We ran HSE06 on the Ga_Si defect in Hf2Si2N2O5 glass (mean over sites) (remark: this method failed its lab check in oxides; a learned potential made the glass; only 1 of 6 sites gave a value) and found that its effective correlation energy U (charge -2) is -0.99 eV.